| crystal | symmetry | theory | remark | lead of parallel spins by the RPA [meV per magnetic atom] |
|---|---|---|---|---|
| Al<sub>3</sub>CrO<sub>6</sub> | R3, No. 146 | the RPA on the spins' coupling (on r²SCAN+U's orbitals) | too small to rank the orders | -2 |